Simulation summary

Compound, Space group, Case, Method, Remark, Result, measured
BaSrY2O5, P-1, P-1 order with 0% unlike pairs, HSE, -, mass density 5.369 g/cm3; mean distance to the closest neighbouring atom 2.318 Å; unit cell dimension a 6.456 Å; b-axis lattice constant 6.511 Å; c-axis length 8.190 Å, -
Sc3Zr, Pm-3m, -, r²SCAN, -, mass density 3.88 g/cm3; cohesive energy (E_coh) 4.36 eV per atom; DOS at the Fermi level 1.503 per eV per atom, -
NbMn2, P63/mmc, -, r2SCAN+rVV10, -, mass density 7.76 g/cm3; ΔE vs. competing phases -36 meV per atom; cohesive energy (E_coh) 4.63 eV per atom; DOS at the Fermi level 0.77 per eV per atom, -
HfTaN2, Pbcm, -, r²SCAN, -, mass density 14.53 g/cm3; ΔE vs. competing phases 102 meV per atom; cohesive energy (E_coh) 7.51 eV per atom; DOS at the Fermi level 0.28 per eV per atom, -
"amorphous Se-As-Ge (15 at.% As and 7 at.% Ge, balance Se)", -, -, r2SCAN+rVV10, a learned potential made the glass, ρ 4.24 g/cm3, -
triclinic Ga2TaSe5, P1, -, r2SCAN+rVV10, -, mass density 6.20 g/cm3; ΔE vs. competing phases 40 meV per atom; cohesive energy (E_coh) 4.23 eV per atom; DOS at the Fermi level 0.13 per eV per atom, -
tetragonal SnBi, I-4m2, -, r2SCAN+rVV10, -, mass density 8.97 g/cm3; ΔE vs. competing phases 91 meV per atom; cohesive energy (E_coh) 2.92 eV per atom; DOS at the Fermi level 0.53 per eV per atom, -
monoclinic AgAuS, P2_1/m, -, r2SCAN+rVV10, -, mass density 8.52 g/cm3; ΔE vs. competing phases 69 meV per atom; cohesive energy (E_coh) 3.40 eV per atom, AgAuS (petrovskaite): density 9.44 g/cm³ (X-ray density)
"amorphous As-Se-Ge (36 at.% Se and 26 at.% Ge, balance As)", -, -, r2SCAN+rVV10, a learned potential made the glass, ρ 4.59 g/cm3, -
Ba6Ga5N, R-3c, -, r²SCAN, -, mass density 5.21 g/cm3; ΔE vs. competing phases -37 meV per atom; cohesive energy (E_coh) 3.17 eV per atom; DOS at the Fermi level 0.55 per eV per atom, "density 5.21 g/cm³ (trigonal, calculated from X-ray cell)"
tetragonal Cd2GeTe4, I-4, -, r2SCAN+rVV10, -, mass density 5.84 g/cm3; ΔE vs. competing phases 5 meV per atom; cohesive energy (E_coh) 2.70 eV per atom, -
Ga4SiGe3Te4, Cm, -, r2SCAN+rVV10, -, mass density 5.231 g/cm3; mean distance to the closest neighbouring atom 2.494 Å; unit cell dimension a 23.45 Å; b-axis lattice constant 4.036 Å; c-axis length 6.979 Å; β angle of the conventional unit cell 95.69 deg, -
tetragonal BaMgAuSn2, I-4m2, -, r²SCAN, -, mass density 7.21 g/cm3, -
TaVGe2, C2/c, -, r²SCAN, -, mass density 9.97 g/cm3; ΔE vs. competing phases 29 meV per atom; cohesive energy (E_coh) 5.42 eV per atom; DOS at the Fermi level 0.45 per eV per atom, -
hexagonal KS, P-6m2, -, r²SCAN, -, mass density 1.928 g/cm3; mean distance to the closest neighbouring atom 2.688 Å; unit cell dimension a 5.022 Å; c-axis length 5.612 Å; average K-site bond length (6 nearest neighbors) 3.235 Å, "KS (Na2O2 type, P-62m): density 1.89 g/cm³ (sample heated to 320 C under N2)"
Ba39RuO40, P4/m, -, r²SCAN, -, mass density 6.01 g/cm3; ΔE vs. competing phases 43 meV per atom; cohesive energy (E_coh) 5.17 eV per atom, -
amorphous lanthanum aluminum zirconium scandium oxide (La0.49Al0.23Zr0.16Sc0.12O1.58), -, -, r2SCAN+rVV10, a learned potential made the glass, ρ 5.38 g/cm3, -
"amorphous AlBaSrCaON (27.7 at.% Al, 8.9 at.% Ba, 7 at.% Sr, 3.3 at.% Ca, 37.7 at.% O and 15.4 at.% N)", -, -, r2SCAN+rVV10, a learned potential made the glass, ρ 3.990 g/cm3; E 93.881 GPa; average cation CN 4.971; mean nearest-neighbour bond distance 2.267 Å; E_form -2.600 eV per atom, -
orthorhombic V3BeN, Cmcm, -, r²SCAN, -, mass density 5.60 g/cm3; ΔE vs. competing phases -12 meV per atom; cohesive energy (E_coh) 5.27 eV per atom; DOS at the Fermi level 0.47 per eV per atom, -
"amorphous Ni-P-Ta-W (23 at.% P, 17 at.% Ta and 5 at.% W, balance Ni)", -, -, r²SCAN, a learned potential made the glass, ρ 10.624 g/cm3; average number of nearest neighbors per atom 11.583; mean nearest-neighbour bond distance 2.563 Å; E_form -0.367 eV per atom, -
orthorhombic Mg8Ag2Al, Imm2, -, r²SCAN, -, mass density 3.21 g/cm3, -
"amorphous Te-Ge-S (36 at.% Ge and 25 at.% S, balance Te)", -, -, r2SCAN+rVV10, a learned potential made the glass, ρ 4.555 g/cm3; E 22.856 GPa; average number of nearest neighbors per atom 2.727; mean nearest-neighbour bond distance 2.496 Å; E_form -0.071 eV per atom, -
"amorphous Se-Si-Ge (14 at.% Si and 5 at.% Ge, balance Se)", -, -, r2SCAN+rVV10, a learned potential made the glass, ρ 3.86 g/cm3, -
orthorhombic CsAgO2, Pmmm, -, HSE, -, mass density 5.682 g/cm3; mean distance to the closest neighbouring atom 2.303 Å; unit cell dimension a 3.141 Å; b-axis lattice constant 4.117 Å; c-axis length 6.165 Å; average Cs-site bond length (10 nearest neighbors) 3.154 Å, -
amorphous Al3W, -, -, r²SCAN, a learned potential made the glass; some cells are partly ordered, ρ 6.89 g/cm3, -
Cs3Ga2BTe2S4, P-1, -, r2SCAN+rVV10, -, mass density 3.52 g/cm3; ΔE vs. competing phases 84 meV per atom; cohesive energy (E_coh) 3.67 eV per atom, -
KCu4Sn2, R-3m, -, r2SCAN+rVV10, -, mass density 6.15 g/cm3; ΔE vs. competing phases 60 meV per atom; cohesive energy (E_coh) 3.54 eV per atom; DOS at the Fermi level 0.25 per eV per atom, -
hexagonal close-packed Ar, -, -, HSE06+D3, -, mass density 1.562 g/cm3, "Ar (solid, Fm-3m): density 1.636 g/cm³ (solid near melting point)"
rhombohedral MgAs2Te2Se2, R-3m, -, vdW-DF-cx, -, mass density 5.64 g/cm3; ΔE vs. competing phases 29 meV per atom, -
monoclinic Zr2RuO6, Pc, -, r²SCAN, -, mass density 6.31 g/cm3; cohesive energy (E_coh) 6.70 eV per atom; DOS at the Fermi level 0.112 per eV per atom, -
1T-PtSe2, P-3m1, -, r2SCAN+D4, -, mass density 9.06 g/cm3; ΔE vs. competing phases -108 meV per atom; DOS at the Fermi level 0.03 per eV per atom, density 9.53 g/cm³
Ir7Al6Si8, Im-3m, -, r²SCAN, -, mass density 9.21 g/cm3; cohesive energy (E_coh) 5.79 eV per atom; DOS at the Fermi level 0.23 per eV per atom, -